rhombohedral VS₂ (space group R3m), -2.4% uniaxial strain along [1-100] | r2SCAN+D3(BJ) | ⟨ε⊥⟩: 0.551 %